Simulation summary

crystal; symmetry; functional; total magnetic moment [μB/formula unit]
ScBeAsSe; P3m1; r²SCAN; 0.00